Calculated properties

formula  space group  case  theory  remark  result
K2SrNiF6  Pmmn, No. 59  -  r2SCAN+U  -  formation energy -3.1 eV atom⁻¹
amorphous La–Hf–O (19.4 at.% La, 17.2 at.% Hf and 63.4 at.% O)  -  -  r2SCAN+rVV10  a learned potential made the glass  harmonic phonon specific heat at 500 K 0.338 J g⁻¹ K⁻¹; harmonic phonon specific heat at 600 K 0.347 J g⁻¹ K⁻¹
Cd3Te2Se  Cc, No. 9  selenium self-interstitial  r2SCAN+rVV10 with HSE06 band edges  -  ZPL position for electron capture by a center of charge +1 1.18 eV; structural relaxation energy after a defect of charge +1 captures an electron 0.70 eV; PL band maximum ħω_max for radiative capture of a CBM electron in charge state +1 0.48 eV; 300 K emission peak width (FWHM) for capture of a CBM electron by the +1 charge state 0.45 eV
Pt2Si  I4/mmm  Mg substituting for Si, 1 in 8  r2SCAN  doubtful  DOS within ~0.4 eV of E_F 0.299 states/eV per atom
Gd(CN2)F  Cmcm, No. 63  -  r2SCAN  -  modulus of elasticity in shear 50 GPa; elastic modulus 126 GPa
Bi2Se3(0001) covered by NbGa3(101)  -  -  r2SCAN+rVV10  this method failed a lab check: work of separation  separation work 1.10 J m-2
Ca2MoO5  C2, No. 5  -  r2SCAN  signs depend on the cell's orientation  piezoelectric constant e34 -0.01 C/m²; piezoelectric constant e36 -0.06 C/m²
CdZr3N  Cmcm, No. 63  -  MACE-MPA-0 (machine-learned potential)  -  frequency of the lowest Γ-point optical mode (negative values denote imaginary frequencies) 74.72 cm^-1
BiGaO3  Pcca, No. 54  -  r2SCAN  -  occupation n_4p per Ga atom 0.8; occupied Ga 4p band centre relative to the VBM -3.84 eV; occupation n_2p per O atom 5.0; occupied O 2p band centre relative to the VBM -2.70 eV
Na3Cd2AsO6  C2/m, No. 12  lithium on the cadmium site, at the allowed chemical potentials that minimize its formation energy  r2SCAN with HSE06 band edges  further charges may be stable  formation energy at the VBM for charge state +1 1.43 eV; formation energy at the VBM for charge state -1 2.04 eV
LaAuAl3  I4mm, No. 107  -  r2SCAN  -  modulus of elasticity in shear 53.7 GPa; elastic modulus 135 GPa; ν 0.26; density 6.64 g/cc; B 91.7 GPa; universal elastic anisotropy index 0.19
ZrRu2/CdSe(0001) Schottky contact  -  -  r2SCAN with HSE06 band edges  this method failed its lab check  n-type Schottky barrier height -0.47 eV; p-type Schottky barrier height 1.88 eV
C8H8N18O8  P-1, No. 2  +2% (001) biaxial strain  LDA  -  directionally averaged hole effective mass (harmonic mean) 5.601 m_0
Ag2SiS3(10-1) covered by hexagonal La(0001)  -  -  r2SCAN+rVV10  -  shortest interfacial contact distance 2.76 Å; interface dipole barrier -1.47 eV
Ca4SnS5  I4/mmm, No. 139  -  r2SCAN  -  in-plane (ab) hole effective mass 0.078 m_0
Ba3ZnSb2O9  P-3m1  -  r2SCAN  -  compression modulus 140 GPa
KSrUBr6  P-31c  -  r2SCAN+U shifted to the HSE06 gap  -  ordinary index n_o at 589 nm (E ⊥ c) 1.76; n_c(589 nm) 1.74
CsNpBr6  R-3m, No. 166  -  r2SCAN+U  -  net magnetic moment μ 0.0 Bohr magnetons per atom
Li2BeCl4  Pnma, No. 62  -  r2SCAN  -  theoretical energy gap 7.2 eV
LaRh4Ir2  I4/mmm, No. 139  -  r2SCAN  -  ρλ product along the least favorable axis 9.99 ×10⁻¹⁶ Ω m²
C18H20CuN2O10S2  P-1, No. 2  -  r2SCAN+rVV10 shifted to the HSE06 gap  -  photon energy hν at the 1 per micron onset of direct absorption 4.19 eV; theoretical absorption onset relative to the band gap 0.62 eV; photon energy hν at the 10 per micron onset of direct absorption 4.58 eV; α_direct at λ = 589 nm 0.00 per μm; theoretical maximum power conversion efficiency of a 0.5 μm thick solar cell from direct absorption 0.1 %
K2PtSe2  Immm, No. 71  -  r2SCAN+rVV10  -  mean phonon frequency ⟨ω⟩ for K atoms 117 cm^-1; mean phonon frequency ⟨ω⟩ for Pt atoms 115 cm^-1; mean phonon frequency ⟨ω⟩ for Se atoms 150 cm^-1
BaAu4Al4  I4/m, No. 87  -  r2SCAN  -  450 nm reflectance 60 %; 550 nm reflectance 59 %; 633 nm reflectance 61 %; 650 nm reflectance 61 %
Cd2ZnTe2Se  Cmc2_1, No. 36  -  HSE06+SOC  -  undoped Seebeck coefficient at 900 K in the density-of-states scattering model -859 uV/K
ZrIr  Pm-3m, No. 221  -  HSE06  -  net magnetic moment μ 0.2 Bohr magnetons per atom
LuRh2 Laves phase(111) slab  -  outermost layer Lu, subsurface Rh  r2SCAN  -  vacuum work function 3.7 eV
NaBa3RuO6  R-3c, No. 167  at a temperature of 600 K  r2SCAN  -  median mean free path of heat carriers 18 nm; κ-weighted median phonon speed 2.6 km/s; τ_median of heat-conducting phonons 6.2 ps
TiNb3Ir4  P4/mmm, No. 123  -  r2SCAN  -  occupation n_3d per Ti atom 2.8; band center ε_3d − E_F of occupied Ti states -3.26 eV; occupation n_4d per Nb atom 4.2; band center ε_4d − E_F of occupied Nb states -2.71 eV; occupation n_5d per Ir atom 7.9; band center ε_5d − E_F of occupied Ir states -3.41 eV
Hf2Zr2NbS10  P3m1  at 1.5 GPa  OFR2  -  DOS within ~0.4 eV of E_F 0.208 states/eV per atom
ordered HgSe0.4Te0.6  R3m, No. 160  -  Stillinger-Weber (force field)  -  frequency of the lowest Γ-point optical mode (negative values denote imaginary frequencies) 22.62 cm^-1
Fe2Co2Ni3  C2/m, No. 12  -  r2SCAN+SOC  -  m_orb(Co) for M ∥ b 0.064 Bohr magnetons
NbCr4Al8  I4/mmm, No. 139  double counting: fixed, bands: pbesol, kelvin: 600  PBEsol+DMFT at 600 K with a fixed double counting  -  DMFT magnetic-ion character of the band-edge states (lesser of the two edge values, 0 if there is no gap or a broad band defines it) 0.00 %